r²SCAN run on Mg3Cu2 [#148] finished: density of electronic states at εF = 0.33 per eV per atom
PBEsol run on Cs2Cd2SnTe4 [#12], under uniaxial strain of -2% in the [100] direction finished: static dielectric constant = 21.5